With VASP (PBEsol), we obtain for scandium-doped 4H-SiC with a doping concentration of 10^16.7 cm⁻³, grown at 1550 °C, an anion share of 1 and a hydrogen pressure of 10^−1 bar (remark: hydrogen from H2 or its compound with the anion, whichever gives it the lower chemical potential) a log10 of the holes per cm³ of 15.65, an acceptor level of 0.286 eV and a supersaturation of 0.495 eV.
Calculations on InP, doped with 10^17.05 cm⁻³ Zn, grown at 800 °C with anion share 0.7 with VASP (PBEsol with hybrid band edges) yield a log10 of the holes per cm³ of 17.03, a log10 of the solubility per cm³ of 18.42 and a supersaturation of -0.543 eV.
Calculations on GaAs, doped with 10^17.3 cm⁻³ Be and 10^19.2 cm⁻³ B, grown at 900 °C with anion share 0.5 and 10^−1 bar of hydrogen, annealed at 725 °C with VASP (PBEsol) yield a log10 of the holes per cm³ of 18.02, a log10 of the solubility per cm³ of 20.78 and a supersaturation of 0.619 eV.
With our DFT code (r2SCAN), we obtain for ZnSe:Li ([Li] = 10^17 cm⁻³, growth temperature 1000 °C, anion share 1) a log10 of the holes per cm³ of 18.11, a log10 of the solubility per cm³ of 20.61 and a supersaturation of -1.30 eV.